1. In1 Sc1 Zr1 (11-20) surface (space group P63/mmc), In1 Sc1 Zr1-terminated, with In1 Sc1 Zr1 beneath: r2SCAN meta-GGA vacuum work function 3.92 eV
2. AlN (space group F-43m), Al on N's site, in the growth that favours it most: r2SCAN with HSE06 band edges (remark: further charges may be stable) E_f(q = +2, EF = E_VBM) 1.90 eV, E_f(q = +1, EF = E_VBM) 5.38 eV, E_f(q = 0, EF = E_VBM) 9.25 eV, E_f(q = -1, EF = E_VBM) 13.11 eV, E_f(q = -2, EF = E_VBM) 18.08 eV
3. La5 Pb4 (space group Pnma): r2SCAN meta-GGA magnetization 0.028 T, spin polarization at the Fermi level -43 %
4. Fr2TlCrF6 (space group Fm-3m): r2SCAN+U mean local plus induced spin moment per Cr atom 3 Bohr magnetons